{"compound": "orthorhombic AuCsS", "space_group": "Cmcm", "method": "r2SCAN+rVV10", "volume of the conventional unit cell [Å³]": 387.1, "number of formula units Z": 4}
{"compound": "orthorhombic TiSiO4 (titanium orthosilicate)", "space_group": "Pnc2", "method": "rMS-RPBEl", "conventional cell volume (Z = 2) [Å³]": 109.4, "volume per atom [Å³]": 9.117}
{"compound": "Sc4Sb3", "space_group": "I-43d", "method": "r2SCAN", "cell volume V [Å³]": 662.2, "number of formula units Z": 4}
{"compound": "monoclinic AgCuSbO3", "space_group": "Pc", "method": "SevenNet-0+D3(BJ) (machine-learned potential)", "volume of the unit cell (24 atoms) [Å³]": 309.4}